Computed values

Crystal  Space group  Method  Remark  Result
Rb3Cs3Te2Se4  P-62m  r2SCAN+rVV10 shifted to the HSE06 gap  -  calculated absorption onset energy minus bandgap 1.89 eV; E_onset (direct absorption, α = 10/μm) 3.37 eV; direct absorption coefficient at 589 nm 0.50 per μm; ideal solar conversion efficiency of a 0.5 micron thick PV cell without phonon-assisted absorption 7.4 %
C10H11NO2S  P-1  r2SCAN+rVV10 shifted to the HSE06 gap  -  calculated absorption onset energy minus bandgap 0.14 eV; E_onset (direct absorption, α = 10/μm) 3.56 eV; direct absorption coefficient at 589 nm 0.00 per μm; ideal solar conversion efficiency of a 0.5 micron thick PV cell without phonon-assisted absorption 1.0 %
PtGe2Te2Se2  C2/m  r2SCAN+rVV10 shifted to the HSE06 gap  -  calculated absorption onset energy minus bandgap 0.13 eV; E_onset (direct absorption, α = 10/μm) 1.27 eV; direct absorption coefficient at 589 nm 61 per μm; ideal solar conversion efficiency of a 0.5 micron thick PV cell without phonon-assisted absorption 10.3 %
NbK2Si6O15  P-1  r2SCAN shifted to the HSE06 gap  -  calculated absorption onset energy minus bandgap 3.87 eV; E_onset (direct absorption, α = 10/μm) 6.50 eV; direct absorption coefficient at 589 nm 0.00 per μm; ideal solar conversion efficiency of a 0.5 micron thick PV cell without phonon-assisted absorption 1.4 %
VNp2Li2S6  C2/m  r2SCAN shifted to the HSE06 gap  -  calculated absorption onset energy minus bandgap 0.07 eV; direct absorption coefficient at 589 nm 18 per μm; ideal solar conversion efficiency of a 0.5 micron thick PV cell without phonon-assisted absorption 31.1 %
ZrS  I41md  r2SCAN shifted to the HSE06 gap  -  calculated absorption onset energy minus bandgap 0.11 eV; E_onset (direct absorption, α = 10/μm) 1.05 eV; direct absorption coefficient at 589 nm 59 per μm; ideal solar conversion efficiency of a 0.5 micron thick PV cell without phonon-assisted absorption 6.9 %
Cu2P8Se3Br2  Pbcm  r2SCAN+rVV10 shifted to the HSE06 gap  -  calculated absorption onset energy minus bandgap 0.28 eV; E_onset (direct absorption, α = 10/μm) 3.15 eV; direct absorption coefficient at 589 nm 0.00 per μm; ideal solar conversion efficiency of a 0.5 micron thick PV cell without phonon-assisted absorption 12.3 %
Ge2As2Te5  P-3m1  r2SCAN+rVV10 shifted to the HSE06 gap  -  calculated absorption onset energy minus bandgap 0.13 eV; E_onset (direct absorption, α = 10/μm) 0.72 eV; direct absorption coefficient at 589 nm 140 per μm; ideal solar conversion efficiency of a 0.5 micron thick PV cell without phonon-assisted absorption 12.9 %
CuLaCa2Se4  Cmcm  r2SCAN+rVV10 shifted to the HSE06 gap  -  calculated absorption onset energy minus bandgap 0.83 eV; E_onset (direct absorption, α = 10/μm) 3.08 eV; direct absorption coefficient at 589 nm 0.00 per μm; ideal solar conversion efficiency of a 0.5 micron thick PV cell without phonon-assisted absorption 8.4 %
MnMgCl6  C2  r2SCAN+U+rVV10 shifted to the HSE06 gap  -  calculated absorption onset energy minus bandgap 0.27 eV; E_onset (direct absorption, α = 10/μm) 2.46 eV; direct absorption coefficient at 589 nm 0.00 per μm; ideal solar conversion efficiency of a 0.5 micron thick PV cell without phonon-assisted absorption 13.9 %
K2TaI2Br4  P-1  r2SCAN+rVV10 shifted to the HSE06 gap  -  calculated absorption onset energy minus bandgap 0.12 eV; E_onset (direct absorption, α = 10/μm) 3.18 eV; direct absorption coefficient at 589 nm 0.19 per μm; ideal solar conversion efficiency of a 0.5 micron thick PV cell without phonon-assisted absorption 16.9 %
Li3La2NpS6  C2/m  r2SCAN shifted to the HSE06 gap  -  calculated absorption onset energy minus bandgap 0.13 eV; E_onset (direct absorption, α = 10/μm) 2.63 eV; direct absorption coefficient at 589 nm 1.2 per μm; ideal solar conversion efficiency of a 0.5 micron thick PV cell without phonon-assisted absorption 19.6 %
VW3(PO4)6  P1  r2SCAN+U shifted to the HSE06 gap  -  calculated absorption onset energy minus bandgap 0.12 eV; E_onset (direct absorption, α = 10/μm) 4.24 eV; direct absorption coefficient at 589 nm 4.3 per μm; ideal solar conversion efficiency of a 0.5 micron thick PV cell without phonon-assisted absorption 24.5 %
Yb2Si5N8  Cc  r2SCAN shifted to the HSE06 gap  -  calculated absorption onset energy minus bandgap 0.13 eV; E_onset (direct absorption, α = 10/μm) 2.96 eV; direct absorption coefficient at 589 nm 0.00 per μm; ideal solar conversion efficiency of a 0.5 micron thick PV cell without phonon-assisted absorption 15.9 %
ReLa2O5  I4/m  r2SCAN shifted to the HSE06 gap  -  calculated absorption onset energy minus bandgap 0.07 eV; E_onset (direct absorption, α = 10/μm) 3.90 eV; direct absorption coefficient at 589 nm 0.00 per μm; ideal solar conversion efficiency of a 0.5 micron thick PV cell without phonon-assisted absorption 13.6 %
Sr2CrO5  C2/m  r2SCAN shifted to the HSE06 gap  -  calculated absorption onset energy minus bandgap 0.04 eV; E_onset (direct absorption, α = 10/μm) 2.85 eV; direct absorption coefficient at 589 nm 0.00 per μm; ideal solar conversion efficiency of a 0.5 micron thick PV cell without phonon-assisted absorption 18.1 %
HfKS3  C2/c  r2SCAN+rVV10 shifted to the HSE06 gap  -  calculated absorption onset energy minus bandgap 0.13 eV; E_onset (direct absorption, α = 10/μm) 3.32 eV; direct absorption coefficient at 589 nm 0.00 per μm; ideal solar conversion efficiency of a 0.5 micron thick PV cell without phonon-assisted absorption 6.9 %
MoHf2Ba3O9  C2/m  r2SCAN+U shifted to the HSE06 gap  -  calculated absorption onset energy minus bandgap 1.93 eV; E_onset (direct absorption, α = 10/μm) 3.43 eV; direct absorption coefficient at 589 nm 0.014 per μm; ideal solar conversion efficiency of a 0.5 micron thick PV cell without phonon-assisted absorption 1.7 %
RhLaH4  Immm  r2SCAN shifted to the HSE06 gap  -  calculated absorption onset energy minus bandgap 0.11 eV; E_onset (direct absorption, α = 10/μm) 1.48 eV; direct absorption coefficient at 589 nm 14 per μm; ideal solar conversion efficiency of a 0.5 micron thick PV cell without phonon-assisted absorption 29.2 %
Pu3MgBa4O12  C2/m  r2SCAN shifted to the HSE06 gap  -  calculated absorption onset energy minus bandgap 0.01 eV; E_onset (direct absorption, α = 10/μm) 2.57 eV; direct absorption coefficient at 589 nm 0.00 per μm; ideal solar conversion efficiency of a 0.5 micron thick PV cell without phonon-assisted absorption 12.7 %
Au3SbS3  R3c  r2SCAN shifted to the HSE06 gap  -  calculated absorption onset energy minus bandgap 0.34 eV; E_onset (direct absorption, α = 10/μm) 2.57 eV; direct absorption coefficient at 589 nm 0.00 per μm; ideal solar conversion efficiency of a 0.5 micron thick PV cell without phonon-assisted absorption 13.0 %
V3MgO9  C2/c  r2SCAN shifted to the HSE06 gap  -  calculated absorption onset energy minus bandgap 0.05 eV; E_onset (direct absorption, α = 10/μm) 1.17 eV; ideal solar conversion efficiency of a 0.5 micron thick PV cell without phonon-assisted absorption 31.3 %
ScBi2AgS5  Cmc21  r2SCAN shifted to the HSE06 gap + spin-orbit coupling  -  calculated absorption onset energy minus bandgap 0.29 eV; E_onset (direct absorption, α = 10/μm) 1.92 eV; direct absorption coefficient at 589 nm 16 per μm; ideal solar conversion efficiency of a 0.5 micron thick PV cell without phonon-assisted absorption 25.2 %
HfRbSe3  C2/m  r2SCAN+rVV10 shifted to the HSE06 gap  -  calculated absorption onset energy minus bandgap 0.42 eV; E_onset (direct absorption, α = 10/μm) 1.97 eV; direct absorption coefficient at 589 nm 6.6 per μm; ideal solar conversion efficiency of a 0.5 micron thick PV cell without phonon-assisted absorption 15.5 %
ThMgIr2H6  R-3m  r2SCAN shifted to the HSE06 gap + spin-orbit coupling  -  calculated absorption onset energy minus bandgap 0.89 eV; E_onset (direct absorption, α = 10/μm) 1.91 eV; direct absorption coefficient at 589 nm 17 per μm; ideal solar conversion efficiency of a 0.5 micron thick PV cell without phonon-assisted absorption 10.1 %
Gd7RuI12  R-3  r2SCAN+rVV10 shifted to the HSE06 gap  -  calculated absorption onset energy minus bandgap 0.07 eV; direct absorption coefficient at 589 nm 4.4 per μm; ideal solar conversion efficiency of a 0.5 micron thick PV cell without phonon-assisted absorption 13.3 %
Cs2Cu2AuI6  C2/m  r2SCAN+rVV10 shifted to the HSE06 gap  -  calculated absorption onset energy minus bandgap 0.10 eV; E_onset (direct absorption, α = 10/μm) 0.77 eV; ideal solar conversion efficiency of a 0.5 micron thick PV cell without phonon-assisted absorption 20.2 %
CrEr3S6  Pnnm  r2SCAN shifted to the HSE06 gap  4f levels left out  calculated absorption onset energy minus bandgap 0.75 eV; E_onset (direct absorption, α = 10/μm) 2.74 eV; direct absorption coefficient at 589 nm 3.6 per μm; ideal solar conversion efficiency of a 0.5 micron thick PV cell without phonon-assisted absorption 14.5 %
PoS  P1  r2SCAN+rVV10 shifted to the HSE06 gap  -  calculated absorption onset energy minus bandgap 0.41 eV; E_onset (direct absorption, α = 10/μm) 1.79 eV; direct absorption coefficient at 589 nm 53 per μm; ideal solar conversion efficiency of a 0.5 micron thick PV cell without phonon-assisted absorption 22.4 %
ordered BaTe0.25Se0.75  Pmmm  r2SCAN+rVV10 shifted to the HSE06 gap  -  calculated absorption onset energy minus bandgap 0.24 eV; E_onset (direct absorption, α = 10/μm) 3.09 eV; direct absorption coefficient at 589 nm 0.00 per μm; ideal solar conversion efficiency of a 0.5 micron thick PV cell without phonon-assisted absorption 7.2 %
Pb9Rb4  P21/m  r2SCAN shifted to the HSE06 gap  -  calculated absorption onset energy minus bandgap 0.18 eV; E_onset (direct absorption, α = 10/μm) 1.22 eV; direct absorption coefficient at 589 nm 48 per μm; ideal solar conversion efficiency of a 0.5 micron thick PV cell without phonon-assisted absorption 17.3 %
ordered CuGa0.5Al0.5SeS  C2  r2SCAN shifted to the HSE06 gap  -  calculated absorption onset energy minus bandgap 0.10 eV; E_onset (direct absorption, α = 10/μm) 3.19 eV; direct absorption coefficient at 589 nm 0.00 per μm; ideal solar conversion efficiency of a 0.5 micron thick PV cell without phonon-assisted absorption 16.3 %